[r2SCAN] 6H-perovskite CaBa₃Sb₂O₉: vibrational entropy S_vib at T = 50 K = 44 J/(mol K), vibrational entropy S_vib at T = 100 K = 125 J/(mol K), vibrational entropy S_vib at T = 200 K = 267 J/(mol K), vibrational entropy S_vib at T = 298 K = 378 J/(mol K), vibrational entropy S_vib at T = 600 K = 610 J/(mol K), vibrational entropy S_vib at T = 1000 K = 794 J/(mol K)
[PET-OMAD-S (machine-learned potential)] SnPbSi2O8 [C2/m]: frequency of the lowest Γ-point optical mode (negative values denote imaginary frequencies) = 92.09 1/cm, average linear thermal expansion coefficient at room temperature = 5.310 ppm/K, Grüneisen constant γ at room temperature = 1.204, constant-pressure heat capacity at room temperature = 213.0 J/(mol K), standard entropy at 298.15 K = 189.6 J/(mol K)
[r2SCAN] orthorhombic Ga₉Ag₂Y₃ [Immm]: ΔE_hull = 16 meV/atom, cohesive energy E_c = 3.61 eV per atom, N(E_F) = 0.41 per eV per atom, γ_bare = 13.6 mJ/(mol K²), density ρ = 6.97 g/cm³
[r2SCAN+rVV10] AgZr2Se4 [Fd-3m]: ΔE_hull = 97 meV/atom, cohesive energy E_c = 4.95 eV per atom, N(E_F) = 0.56 per eV per atom, γ_bare = 9.24 mJ/(mol K²), density ρ = 5.79 g/cm³